DFT results

r2SCAN gives LaMnFeC<sub>2</sub> (space group I-4m2) a formation energy from the elements of -0.14 eV atom⁻¹. PBEsol gives ordered Ta<sub>0.5</sub>Nb<sub>0.5</sub>Se<sub>4</sub> (space group P422) a formation energy from the elements of -0.57 eV atom⁻¹. r2SCAN gives Cs<sub>2</sub>AgScF<sub>6</sub> (space group Fm-3m) a formation energy from the elements of -3.21 eV atom⁻¹. MS-PBEl predicts that PbSn<sub>4</sub>MgSe<sub>6</sub> (space group P2/m) has a formation energy from the elements of -0.49 eV atom⁻¹. r2SCAN predicts that K3LuSi3O9 (space group Pmn21) has a formation energy from the elements of -2.95 eV atom⁻¹. LDA predicts that BaCaZn<sub>2</sub>Sn<sub>2</sub> (space group P-3m1) has a formation energy from the elements of -0.57 eV atom⁻¹. r2SCAN gives Mg2RhGa (space group P63/mmc) a formation energy from the elements of -0.49 eV atom⁻¹. r2SCAN gives Cu<sub>5</sub>Zn<sub>3</sub>Al<sub>3</sub> (space group P3m1) a formation energy from the elements of -0.17 eV atom⁻¹. r2SCAN+rVV10 predicts that AgPuSe2 (space group P-421m) has a formation energy from the elements of -1.24 eV atom⁻¹. r2SCAN predicts that LaPt<sub>3</sub>Zn<sub>2</sub> (space group P6/mmm) has a formation energy from the elements of -0.93 eV atom⁻¹. r2SCAN+U predicts that Ba2Ac2Mn4O11 (space group Cmmm) has a formation energy from the elements of -2.81 eV atom⁻¹. HSE06 predicts that RbBeP (space group P-6m2) has a formation energy from the elements of -0.43 eV atom⁻¹. PBEsol predicts that La<sub>3</sub>ScO<sub>6</sub> (space group R-3) has a formation energy from the elements of -3.50 eV atom⁻¹. r2SCAN predicts that VMoNi<sub>2</sub> (space group P4/mmm) has a formation energy from the elements of -0.09 eV atom⁻¹. MACE-MPA-0 (machine-learned potential) predicts that ordered Sn<sub>0.375</sub>Ge<sub>0.625</sub>S (space group Cm) (Cm order with 12% unlike pairs) has a formation energy from the elements of -0.28 eV atom⁻¹. r2SCAN gives MgRhTe (space group F-43m) a formation energy from the elements of -0.60 eV atom⁻¹. r2SCAN predicts that Pb<sub>4</sub>HgS<sub>4</sub>Te (space group I4/m) has a formation energy from the elements of -0.49 eV atom⁻¹. r2SCAN predicts that TaNbGaB (space group P-3m1) has a formation energy from the elements of -0.54 eV atom⁻¹. SevenNet-l3i5+D3(BJ) (machine-learned potential) gives Ba<sub>2</sub>LuSbO<sub>6</sub> (space group Fm-3m) a formation energy from the elements of -2.84 eV atom⁻¹. PBEsol gives SrHfPtAs2 (space group I-4m2) a formation energy from the elements of -0.97 eV atom⁻¹. rev-vdW-DF2 gives Sc2HfN (space group Immm) a formation energy from the elements of -1.03 eV atom⁻¹. r2SCAN+rVV10 gives Ba<sub>5</sub>Ge<sub>2</sub>Te<sub>2</sub> (space group Cmce) a formation energy from the elements of -1.34 eV atom⁻¹. r2SCAN predicts that RhVO<sub>4</sub> (space group Pnc2) has a formation energy from the elements of -1.84 eV atom⁻¹. r2SCAN predicts that Ga<sub>5</sub>Te<sub>6</sub> (space group C2/m) has a formation energy from the elements of -0.23 eV atom⁻¹. rev-vdW-DF2 gives TaRu3 (space group I4/mmm) (remark: doubtful: it includes the strain energy of another functional's geometry) a formation energy from the elements of -0.14 eV atom⁻¹. r2SCAN+rVV10 gives C<sub>5</sub>H<sub>3</sub>ClN<sub>2</sub>O<sub>2</sub> (space group P2<sub>1</sub>/c) a formation energy from the elements of -0.06 eV atom⁻¹. r2SCAN gives LaAgGa<sub>2</sub>Al<sub>4</sub> (space group P4/mmm) a formation energy from the elements of -0.38 eV atom⁻¹. r2SCAN predicts that MgCu<sub>2</sub>Si (space group Cmcm) has a formation energy from the elements of -0.09 eV atom⁻¹. r2SCAN+rVV10 gives CsKPtSe<sub>2</sub> (space group Imm2) a formation energy from the elements of -1.05 eV atom⁻¹. N12 gives Ta<sub>2</sub>SiB (space group P6<sub>3</sub>/mmc) a formation energy from the elements of -0.76 eV atom⁻¹. r2SCAN predicts that Tl<sub>2</sub>Ti<sub>2</sub>O<sub>7</sub> (space group C2/m) has a formation energy from the elements of -2.12 eV atom⁻¹. optB86b-vdW predicts that Cs2W3O9(TeO3) (space group P63) has a formation energy from the elements of -2.18 eV atom⁻¹.